Simulation summary

Crystal  Symmetry  Case  Functional  Remark  Result
La2InTe  R-3m  R-3m order  r2SCAN  -  average DOS within approximately ±0.4 eV of the Fermi level 0.539 states/eV per atom
BeSiAsP  Cc  electrons  HSE06 + SOC  -  Seebeck coefficient S at T = 900 K and doping concentration 1e+18 cm⁻³ -638 uV/K; Seebeck coefficient S at T = 900 K and doping concentration 1e+19 cm⁻³ -440 uV/K; Seebeck coefficient S at T = 900 K and doping concentration 1e+20 cm⁻³ -248 uV/K; Seebeck coefficient S at T = 900 K and doping concentration 1e+21 cm⁻³ -98 uV/K
half-Heusler NbIrGe  -  hole transport  r2SCAN + SOC  The undoped crystal's own electrons and holes change the coefficient by 10 μV/K or more up to 10¹⁹ per cm³ at 900 K, and the second set's often at heavier doping and lower temperature too. Those values hang on the gap, and on giving electrons and holes the same relaxation time. HSE06 gives these bands a gap of 1.27 eV  Seebeck coefficient S at T = 300 K and doping concentration 1e+18 cm⁻³ 622 uV/K; Seebeck coefficient S at T = 300 K and doping concentration 1e+19 cm⁻³ 425 uV/K; Seebeck coefficient S at T = 300 K and doping concentration 1e+20 cm⁻³ 237 uV/K; Seebeck coefficient S at T = 300 K and doping concentration 1e+21 cm⁻³ 103 uV/K
Co2Ni9Ga  P4/mmm  -  r2SCAN  -  unscreened plasma energy of the conduction electrons 5.22 eV; smallest principal Drude plasma energy ħω_p 4.56 eV; lowest volume plasmon energy E_p 11.89 eV; −ε_1/ε_2 at 633 nm 0.52; total solar absorptance of an opaque surface 29 %; light transmittance τ_v of a 10 nm layer 18 %
ilmenite-type ZnMnO3  -  (10-14) facet, O-terminated, with 2 O beneath  r2SCAN+U  -  shift of the outer O atoms toward the vacuum, relative to the slab midplane -0.06 Å
CaCuF5  C2/c  -  r2SCAN  -  heat of formation -2.76 eV/atom
aluminum antimonide (111)B/indium phosphide (111)A interface, fit 3  -  -  HSE06  not checked against measurements  valence band offset ΔE_v (positive if lower in the substrate) 0.89 eV; conduction band offset ΔE_c (positive if lower in the substrate) 1.06 eV
Pb2FeH6  Fm-3m  -  r2SCAN  -  calculated E_g 1.28 eV
CsCoInF6  Imma  -  r2SCAN+U shifted to the HSE06 gap  -  refractive index extrapolated to infinite wavelength 1.49; ε_∞ 2.21; index of refraction at 589 nm 1.50; birefringence Δn at long wavelengths 0.017; birefringence at a wavelength of 589 nm 0.018; Abbe number V_d 62
Ca6AgAl  I4/mmm  -  r2SCAN  -  average partial charge on calcium by Bader partitioning 0.69 e; average partial charge on silver by Bader partitioning -1.87 e; average partial charge on aluminum by Bader partitioning -2.26 e
zinc metagermanate  C2/c  -  r2SCAN  -  bulk modulus 84.1 GPa
Ni3AsS  Pmc2_1  -  r2SCAN  -  heat of formation -0.33 eV/atom
Ba2NBr  R-3m  -  r2SCAN+rVV10  -  m*_DOS (electrons) 1.3 m_0; electron effective density of states (Nc) at 300 K 3.9e+19 cm^-3; E_CB2 − E_CB1 2.28 eV; hole mass 1.9 m_0; density-of-states mass m_d* for holes 4.9 m_0; N_v at 300 K 2.7e+20 cm^-3
SrPdZn2Si  Imm2  -  r2SCAN  -  volume-normalized absorption cross section of a small nanosphere in water (400–700 nm) 23 μm²/μm³; volume-normalized absorption cross section of a small nanosphere in water (700–1350 nm) 5.7 μm²/μm³
K3Sc3PaS8  R-3m  -  HSE06  -  calculated E_g 1.43 eV
chalcopyrite cadmium tin phosphide  -  +4.5% shear strain between [110] and [001]  LDA  -  wavenumber of the lowest-lying optical phonon at the Brillouin zone centre (negative if imaginary) 56.51 cm⁻¹